formula & symmetry & measured & functional & result \\
\hline
K2TaNbSe6 & Cm & - & r2SCAN & density 4.83 g/cm³; cohesive energy 4.23 eV/atom; states at Fermi level 0.06 per eV per atom \\
monoclinic lead tin molybdenum sulfide (PbSnMo2S6) & Pc & - & r2SCAN+rVV10 & density 5.54 g/cm³; energy above competing phases 27 meV/atom; cohesive energy 4.51 eV/atom \\
orthorhombic YCu5O8Cl & Immm & - & r2SCAN & density 4.99 g/cm³; energy above competing phases 85 meV/atom; cohesive energy 4.34 eV/atom; states at Fermi level 0.20 per eV per atom \\
orthorhombic ZrCl3 (zirconium(III) chloride) & Pnma & ZrCl3 (hexagonal): density = 3 g/cm³ & r2SCAN+D4 & density 3.48 g/cm³; energy above competing phases 153 meV/atom; states at Fermi level 0.06 per eV per atom \\